- ordered Ge0.5Si0.5C (space group P-3m1): rev-vdW-DF2 volume of the unit cell (8 atoms) 102.7 Å³